DFT results

DFT (PBEsol) predicts that Mn$_2$PtNi$_3$ in P4/mmm, tetragonal has a cell volume of 71.63 Å³, a number of atoms in the cell of 6 and a volume per atom of 11.94 Å³.

DFT (r2SCAN) gives Cs$_3$LaF$_6$ in R$\bar{3}$, rhombohedral a cell volume (hexagonal axes, Z = 3) of 777.0 Å³ and a volume per atom of 25.90 Å³.

PET-MAD-S 1.6 (machine-learned potential) predicts that Mg$_2$ZnAs$_2$P$_4$ in P$\bar{4}$2m, tetragonal has a cell volume (Z = 1) of 191.7 Å³.

DFT (r2SCAN) gives Pt$_4$Cu$_3$Sb in I4/mmm, tetragonal a cell volume of 232.0 Å³, a number of atoms in the cell of 16 and a volume per atom of 14.50 Å³.

SevenNet-0 (machine-learned potential) gives CdHgZn$_3$S$_5$ in R3m, rhombohedral a cell volume (hexagonal axes, 30 atoms) of 680.4 Å³ and a volume per atom of 22.68 Å³.

DFT (r2SCAN) predicts that Th2Zn17-type Sm2Fe15Al2 in R-3m has a cell volume (hexagonal axes, Z = 3) of 810.5 Å³.

r2SCAN+rVV10 predicts that CuF$_3$ (copper(III) fluoride) in R$\bar{3}$, rhombohedral has a cell volume (hexagonal axes, 24 atoms) of 283.9 Å³ and a volume per atom of 11.83 Å³.

DFT (r2SCAN) predicts that Sc3Ni4Sn2Si2 in Immm has a cell volume (22 atoms) of 349.8 Å³.

optB88-vdW predicts that NiAuAgSn$_2$ in P3m1, trigonal has a cell volume of 100.1 Å³ and a number of atoms in the cell of 5.

MACE-MPA-0 (machine-learned potential) gives CuHg$_2$AlTe$_4$ in Cm, monoclinic a cell volume of 522.1 Å³ and a number of atoms in the cell of 16.

MACE-MPA-0+D3(BJ) (machine-learned potential) predicts that InGa$_2$AlP$_3$Sb in Pm, monoclinic has a cell volume of 373.7 Å³ and a number of formula units Z of 2.

DFT (PBE) gives Cu (copper) in Fm$\bar{3}$m, cubic a cell volume of 48.23 Å³ and a number of atoms in the cell of 4.

MACE-MPA-0 (machine-learned potential) predicts that LiZn$_2$Mn$_3$O$_8$ in R3m, rhombohedral has a cell volume (hexagonal axes) of 451.7 Å³ and a number of atoms in the cell of 42.

DFT-LDA predicts that InAl$_2$Sb$_3$ in Imm2, orthorhombic has a cell volume (Z = 2) of 360.1 Å³.

r2SCAN+rVV10 predicts that K2BaSnTe4 in I-42m has a cell volume (Z = 2) of 588.6 Å³ and a volume per atom of 36.79 Å³.

PET-MAD-S 1.6 (machine-learned potential) predicts that Zr$_2$Al$_3$ in P4/m, tetragonal has a cell volume of 185.5 Å³, a number of atoms in the cell of 10 and a volume per atom of 18.55 Å³.

DFT (r2SCAN) predicts that trigonal tellurium in P3$_1$21, trigonal has a cell volume (3 atoms) of 108.5 Å³.

hybrid DFT (HSE06) predicts that ScOs$_2$ in Fd$\bar{3}$m, cubic has a cell volume of 393.5 Å³ and a number of atoms in the cell of 24.

r2SCAN+U predicts that Ac2CoCrO6 in R-3 has a cell volume (hexagonal axes, 30 atoms) of 360.0 Å³ and a volume per atom of 12.00 Å³.

DFT (PBE) predicts that KSn$_2$Cl$_5$ in I4/mcm, tetragonal has a cell volume (32 atoms) of 943.3 Å³ and a volume per atom of 29.48 Å³.

DFT (r2SCAN) predicts that BiXeBr$_3$ in Cmc2$_1$, orthorhombic has a cell volume (20 atoms) of 841.6 Å³.

hybrid DFT (HSE06) gives LaCoN$_3$ in P$\bar{1}$, triclinic a cell volume (10 atoms) of 154.9 Å³ and a volume per atom of 15.49 Å³.

LAK gives AuVF6 in R-3 a cell volume (hexagonal axes, 24 atoms) of 326.5 Å³.

DFT-LDA gives PbGe in F-43m a cell volume (8 atoms) of 234.6 Å³.

optPBE-vdW predicts that Nb$_4$VCrC$_2$N$_4$ in Cm, monoclinic has a cell volume (24 atoms) of 250.2 Å³.

LAK gives double perovskite cesium sodium iron chloride in Fm$\bar{3}$m, cubic a cell volume of 1101 Å³ and a number of atoms in the cell of 40.

DFT (PBEsol) predicts that GaAl$_3$As$_2$Bi$_2$ in Cm, monoclinic has a cell volume of 433.2 Å³ and a number of atoms in the cell of 16.

DFT (r2SCAN) gives Sr2AgSc2Ge2VO12 in I41/acd a cell volume of 2093 Å³, a number of atoms in the cell of 160 and a volume per atom of 13.08 Å³.

DFT (r2SCAN) gives thallium cadmium fluoride fluoroperovskite in Pm$\bar{3}$m, cubic a cell volume (5 atoms) of 85.75 Å³.

r2SCAN+rVV10 predicts that AlB2-type VB2 in P6/mmm has a cell volume of 23.27 Å³, a number of formula units Z of 1 and a volume per atom of 7.755 Å³.

DFT (r2SCAN) gives PdNiAuIn$_2$ in P3m1, trigonal a cell volume (Z = 2) of 182.0 Å³.

r2SCAN+U gives MgVSiO$_4$ in Pnma, orthorhombic a cell volume of 297.9 Å³, a number of atoms in the cell of 28 and a volume per atom of 10.64 Å³.